## Hf2K2O5 [Pnna]
DFT-r2SCAN results
stiffness coefficient c44: 62.2 GPa
stiffness coefficient c55: 39.1 GPa
stiffness coefficient c66: 42.7 GPa

## MnO11P3Sr2 [P21/c]
r2SCAN+U results
stiffness coefficient c11: 149 GPa
stiffness coefficient c12: 43.2 GPa
stiffness coefficient c13: 34.8 GPa
stiffness coefficient c22: 121 GPa
stiffness coefficient c23: 23.2 GPa
stiffness coefficient c33: 150 GPa